optB88-vdW gives BeGeAsP in Pm (remark: doubtful: it includes the strain energy of another functional's geometry) an energy of mixing from BeGeAs2 and BeGeP2 in the R3m structure of 8.745 meV/atom.